DFT results

Compound & Theory & Result \\
\hline
junction between Al$_{0.1875}$Ga$_{0.8125}$As and Al$_{0.875}$Ga$_{0.125}$As$_{0.8125}$Sb$_{0.1875}$ on GaAs(001) & HSE06 + spin-orbit coupling & electron barrier from the first layer into the second -0.069 eV; hole barrier from the first layer into the second 0.046 eV; calculated first layer's gap 1.534 eV; calculated second layer's gap 1.511 eV \\
junction between In$_{0.8125}$Al$_{0.1875}$As$_{0.4375}$P$_{0.5625}$ and In$_{0.75}$Al$_{0.25}$As$_{0.625}$P$_{0.375}$ on InP(110) & HSE06 + spin-orbit coupling & electron barrier from the first layer into the second 0.00994 eV; hole barrier from the first layer into the second -0.0706 eV; calculated first layer's gap 1.30 eV; calculated second layer's gap 1.24 eV \\
junction between InAs$_{0.5625}$P$_{0.4375}$ and InAs on InP(001) & HSE06 + spin-orbit coupling & electron barrier from the first layer into the second -0.212 eV; hole barrier from the first layer into the second -0.237 eV; calculated first layer's gap 0.767 eV; calculated second layer's gap 0.319 eV \\
In0.0625Al0.125Ga0.8125N/In0.1875Al0.8125N on GaN(0001) & HSE06 + spin-orbit coupling & electron barrier from the first layer into the second 0.357 eV; calculated first layer's gap 3.163 eV; calculated second layer's gap 3.668 eV \\